First-principles data

Task: estimate the GGA-PBEsol result for rhombohedral Ba2NCl in No. 166.
Answer: bulk modulus K 46 GPa

Q: What does r²SCAN give for TiMo in Pm-3m?
A: The D(E) averaged from about 0.2 eV below to about 0.2 eV above E_F is 1.723 states/eV per atom, the ⟨v_F⟩ is 4.233 10⁵ m/s, the ħω_p (directional average) is 8.538 eV and the ρ_0λ averaged over transport directions is 3.672 10⁻¹⁶ Ω m².